Within r²SCAN+rVV10 with HSE06 band edges, a P dopant on a S site in Cs2Ba3Cu2Sb2S10 (C2/m) (site 8j at 0.06 0.14 0.74, in the growth that favours it most) is found to have a defect formation energy E^f for a mid-gap Fermi level of 2.18 eV.
LiP2 (P21/c) was studied in DFT (r2SCAN), where its density of states effective mass for electrons equals 0.93 m_0, its conduction-band effective DOS at room temperature equals 2.3e+19 per cm³, its energy separation to the next conduction band equals 0.51 eV, its effective mass of a hole (m*h) equals 0.91 m_0, its DOS effective mass m*_DOS (holes) equals 1.7 m_0 and its effective valence band density of states (300 K) equals 5.5e+19 per cm³.